{"compound": "LaMnPoO6", "space_group": "C2/c", "method": "r2SCAN+U", "magnetic moment [μB per atom]": 0.00}